Computed values

When cerium yttrium nitride (CeY2N3) (P-3m1, trigonal) is calculated with DFT-r2SCAN, the unscreened plasma energy of free electrons is 2.53 eV, the least unscreened plasma energy over polarisations is 2.41 eV, the lowest plasmon is 12.93 eV, the sunlight absorbed by an opaque piece is 71 %, the daylight through a 10 nm film is 63 % and the width of hyperbolic range is 0.00 eV.

We ran DFT-HSE06 on the (11-20) surface of Ti2Si (P63/mmc) (8.8 Å film) (remark: doubtful: it includes the strain energy of another functional's geometry) and found that its surface energy is 2.10 J/m2.